crystal  space group  theory  result  measured
Mg4SnGe  No. 123  PET-OMAD-S (machine-learned potential)  isotropically averaged linear thermal expansion coefficient (TEC) at 300 K 18.10 10⁻⁶/K; mode-averaged Grüneisen parameter at T = 300 K 1.473; Cp at 300 K 144.00 J/(mol K); S at 298.15 K 198.48 J/(mol K)  -
AgInSTe  No. 24  GGA-PBEsol  minimum optical phonon frequency ω_min at the Γ point (imaginary modes negative) 18.54 cm-1; isotropically averaged linear thermal expansion coefficient (TEC) at 300 K 2.822 10⁻⁶/K; mode-averaged Grüneisen parameter at T = 300 K 0.299; Cp at 300 K 95.36 J/(mol K); S at 298.15 K 172.92 J/(mol K)  -
LaSb3  No. 12  r2SCAN+rVV10  energy above the convex hull 61 meV atom⁻¹; crystal binding energy relative to isolated atoms 3.88 eV atom⁻¹; DOS(EF) 0.36 per eV per atom; γ_bare 3.40 mJ/(mol K²); crystallographic density Dx 6.99 g/cm³; spin-orbit-corrected formation energy per atom -0.723 eV atom⁻¹  -
CoB  No. 62  PBEsol+DMFT  linear specific heat coefficient γ 0.612 mJ/(mol K²)  Sommerfeld coefficient = 0.66 mJ/(mol K²)
LaRh2B2O  No. 139  PBEsol+DMFT  linear specific heat coefficient γ 5.382 mJ/(mol K²)  -
Ti3Rh5  No. 65  r²SCAN  energy above the convex hull 17 meV atom⁻¹; crystal binding energy relative to isolated atoms 5.98 eV atom⁻¹; DOS(EF) 0.50 per eV per atom; γ_bare 9.52 mJ/(mol K²); crystallographic density Dx 9.51 g/cm³  -
KDyS2  No. 166  r2SCAN+rVV10  vibrational contribution to the entropy at 50 K 12.8 J/(mol K); vibrational contribution to the entropy at 100 K 43.2 J/(mol K); vibrational contribution to the entropy at 200 K 95.6 J/(mol K); vibrational contribution to the entropy at 298 K 131.6 J/(mol K); vibrational contribution to the entropy at 600 K 198.8 J/(mol K); vibrational contribution to the entropy at 1000 K 249.2 J/(mol K)  -
Fe2Rh6B  No. 225  r²SCAN  energy above the convex hull 30 meV atom⁻¹; crystal binding energy relative to isolated atoms 5.53 eV atom⁻¹; DOS(EF) 0.61 per eV per atom; γ_bare 12.87 mJ/(mol K²); crystallographic density Dx 10.42 g/cm³  -